Computed values

[HSE06 + SOC] Ru2VGa (Fm-3m): undoped Seebeck coefficient with scattering by density of states (300 K) = 54 μV/K, undoped Seebeck coefficient with scattering by density of states (600 K) = 37 μV/K, undoped Seebeck coefficient with scattering by density of states (900 K) = 41 μV/K
[r2SCAN + SOC] ZrPdGe (Pnma) (remark: The undoped crystal's own electrons and holes change the coefficient by 10 μV/K or more up to 10²⁰ per cm³ at 300 K, up to 10²¹ at 600 K and up to 10²¹ at 900 K, and the second set's often at heavier doping and lower temperature too. Those values, of which some even have their sign reversed, hang on the overlap, and on giving electrons and holes the same relaxation time. HSE06 gives these bands no gap): undoped Seebeck coefficient with scattering by density of states (300 K) = -18 μV/K, undoped Seebeck coefficient with scattering by density of states (600 K) = -25 μV/K, undoped Seebeck coefficient with scattering by density of states (900 K) = -24 μV/K
[HSE06 + SOC] KLi2As (Pmmn): undoped Seebeck coefficient with scattering by density of states (900 K) = -725 μV/K
[HSE06 + SOC] 2H delafossite silver indium oxide: undoped Seebeck coefficient with scattering by density of states (900 K) = -862 μV/K